DFT results

PBEsol gives TiV2Sb in Ama2 a density of states within about 0.2 eV of the Fermi level of 1.355 states/eV per atom.